Simulation summary

| Formula | Symmetry | Method | Result |
|---|---|---|---|
| K<sub>3</sub>VBr<sub>6</sub> | R-3c, No. 167 | r2SCAN+U+rVV10 | √⟨u²⟩ per Cartesian component for K at 298 K 0.177 Å; √⟨u²⟩ per Cartesian component for V at 298 K 0.126 Å; √⟨u²⟩ per Cartesian component for Br at 298 K 0.158 Å |
| TaPd<sub>5</sub>Cu<sub>2</sub> | I4/mmm, No. 139 | r²SCAN | √⟨u²⟩ per Cartesian component for Ta at 298 K 0.068 Å; √⟨u²⟩ per Cartesian component for Pd at 298 K 0.070 Å; √⟨u²⟩ per Cartesian component for Cu at 298 K 0.082 Å |
| BiMnO3 | C2/c | r2SCAN+U | √⟨u²⟩ per Cartesian component for Bi at 298 K 0.081 Å; √⟨u²⟩ per Cartesian component for Mn at 298 K 0.068 Å; √⟨u²⟩ per Cartesian component for O at 298 K 0.095 Å |
| CdInPSe | R3m, No. 160 | r2SCAN+rVV10 | √⟨u²⟩ per Cartesian component for Cd at 298 K 0.137 Å; √⟨u²⟩ per Cartesian component for In at 298 K 0.111 Å; √⟨u²⟩ per Cartesian component for P at 298 K 0.106 Å; √⟨u²⟩ per Cartesian component for Se at 298 K 0.119 Å |
| tetragonal ZrO<sub>2</sub> | - | r²SCAN | √⟨u²⟩ per Cartesian component for Zr at 298 K 0.066 Å; √⟨u²⟩ per Cartesian component for O at 298 K 0.081 Å |
| MgZn<sub>2</sub>WO<sub>6</sub> | R3, No. 146 | r²SCAN | √⟨u²⟩ per Cartesian component for Mg at 298 K 0.074 Å; √⟨u²⟩ per Cartesian component for Zn at 298 K 0.105 Å; √⟨u²⟩ per Cartesian component for W at 298 K 0.060 Å; √⟨u²⟩ per Cartesian component for O at 298 K 0.080 Å |
| α-Bi<sub>2</sub>Mo<sub>3</sub>O<sub>12</sub> | - | r²SCAN | √⟨u²⟩ per Cartesian component for Bi at 298 K 0.092 Å; √⟨u²⟩ per Cartesian component for Mo at 298 K 0.089 Å; √⟨u²⟩ per Cartesian component for O at 298 K 0.114 Å |
| scheelite-type ZrSiO<sub>4</sub> | - | r²SCAN | √⟨u²⟩ per Cartesian component for Zr at 298 K 0.052 Å; √⟨u²⟩ per Cartesian component for Si at 298 K 0.053 Å; √⟨u²⟩ per Cartesian component for O at 298 K 0.065 Å |
| Nb4AlC3 | P63/mmc | r²SCAN | √⟨u²⟩ per Cartesian component for Nb at 298 K 0.050 Å; √⟨u²⟩ per Cartesian component for Al at 298 K 0.086 Å; √⟨u²⟩ per Cartesian component for C at 298 K 0.059 Å |
| Cr3Si-type Nb<sub>3</sub>Sb | - | r²SCAN | √⟨u²⟩ per Cartesian component for Nb at 298 K 0.060 Å; √⟨u²⟩ per Cartesian component for Sb at 298 K 0.062 Å |
| GaSb3(PO4)6 | R3 | r²SCAN | √⟨u²⟩ per Cartesian component for Ga at 298 K 0.068 Å; √⟨u²⟩ per Cartesian component for Sb at 298 K 0.060 Å; √⟨u²⟩ per Cartesian component for P at 298 K 0.066 Å; √⟨u²⟩ per Cartesian component for O at 298 K 0.098 Å |
| Sm<sub>2</sub>Co(SO<sub>4</sub>)<sub>2</sub>(TeO<sub>3</sub>)<sub>2</sub> | P-1, No. 2 | r2SCAN+U | √⟨u²⟩ per Cartesian component for Sm at 298 K 0.086 Å; √⟨u²⟩ per Cartesian component for Co at 298 K 0.088 Å; √⟨u²⟩ per Cartesian component for Te at 298 K 0.089 Å; √⟨u²⟩ per Cartesian component for S at 298 K 0.090 Å; √⟨u²⟩ per Cartesian component for O at 298 K 0.116 Å |
| NbIrSn | F-43m | r²SCAN | √⟨u²⟩ per Cartesian component for Nb at 298 K 0.058 Å; √⟨u²⟩ per Cartesian component for Ir at 298 K 0.058 Å; √⟨u²⟩ per Cartesian component for Sn at 298 K 0.063 Å |
| Ga(SO4)F | C2/c | r²SCAN | √⟨u²⟩ per Cartesian component for Ga at 298 K 0.072 Å; √⟨u²⟩ per Cartesian component for S at 298 K 0.069 Å; √⟨u²⟩ per Cartesian component for O at 298 K 0.100 Å; √⟨u²⟩ per Cartesian component for F at 298 K 0.099 Å |
| LiBa2B5O10 | P21/m | r²SCAN | √⟨u²⟩ per Cartesian component for Li at 298 K 0.101 Å; √⟨u²⟩ per Cartesian component for Ba at 298 K 0.093 Å; √⟨u²⟩ per Cartesian component for B at 298 K 0.082 Å; √⟨u²⟩ per Cartesian component for O at 298 K 0.099 Å |
| Ba2FeO4 | P21/c | r2SCAN+U | √⟨u²⟩ per Cartesian component for Ba at 298 K 0.099 Å; √⟨u²⟩ per Cartesian component for Fe at 298 K 0.081 Å; √⟨u²⟩ per Cartesian component for O at 298 K 0.123 Å |